Simulation summary

1. Tm4S3 (Pm-3m): r²SCAN volume of the unit cell 154.3 Å³, number of atoms in the cell 7
2. TiPbSe (P4/nmm): LDA volume of the unit cell (6 atoms) 123.2 Å³, volume per atom 20.53 Å³